Calculated properties

- NaBO2 (space group P21/c): r2SCAN static dielectric constant 4.0
- rhombohedral BaTiO3 (space group R3m), at 10 GPa: PBE static dielectric constant 101.7; vs expt.: BaTiO3 (trigonal perovskite, R3m) at ambient pressure: static permittivity = 500 (173 to 203 K, approximate, below 100 MHz)
- LiGeSiN3 (space group Cm, no. 8): PBE static dielectric constant 9.5
- LuYAl2O6 (space group Imm2, no. 44): PBEsol static dielectric constant 29.8
- ordered Sc0.5Al0.5N (space group R3m, no. 160), +1.5% biaxial strain in the (10-10) plane: PBEsol static dielectric constant 11.5
- GeSiN2O (space group P21, no. 4), +1.5% biaxial strain in the (010) plane, other dimensions held: PBEsol static dielectric constant 6.9
- wurtzite AlN (space group P63mc), -1.5% biaxial strain in the (0001) plane: PBE static dielectric constant 8.5; vs expt.: unstrained AlN (P63mc): static permittivity = 9
- B1 barium sulphide: LDA static dielectric constant 14.2; vs expt.: static permittivity = 11.3